First-principles data

compound  symmetry  functional  result
CoMoBaP₂  I4̄m2, no. 119  r2SCAN + spin-orbit coupling  magnetocrystalline anisotropy energy 0.046 meV per magnetic atom
InCrZr₂  P4/mmm, no. 123  r2SCAN + spin-orbit coupling  magnetocrystalline anisotropy energy 0.099 meV per magnetic atom; spin magnetization μ₀M 0.10 T
SnNi₉V₂  P4/mmm, no. 123  r2SCAN + spin-orbit coupling  magnetocrystalline anisotropy energy 0.080 meV per magnetic atom; spin magnetization μ₀M 0.13 T